Calculated properties

crystal & space group & functional & result \\
\hline
SrLaCu2Sb2 & P-3m1 & vdW-DF-cx & volume of the unit cell (Z = 1) 149.9 Å³ \\
CuInTe2 & I-42d & optB88-vdW & unit cell volume (Z = 4) 511.2 Å³ \\
rock-salt lead telluride & Fm$\bar{3}$m, No. 225 & SevenNet-0 (machine-learned potential) & volume of the conventional unit cell 283.2 Å³; number of formula units Z 4 \\
cubic Sc$_{4}$SbTe$_{3}$ & Pm$\bar{3}$m, No. 221 & r²SCAN+rVV10 & unit cell volume (Z = 1) 200.8 Å³; volume per atom 25.10 Å³ \\